Q: What does PET-MAD, by classical dynamics give for BrLi3O4S (P6_3mc) (element: Li, temperature: 600, vacancies: 2) (remark: the mean slope of a curved Arrhenius plot)?
A: The Arrhenius barrier E_act for Li diffusion at a vacancy fraction of 2% on Li sites, by MD with a universal ML force field is 0.57 eV.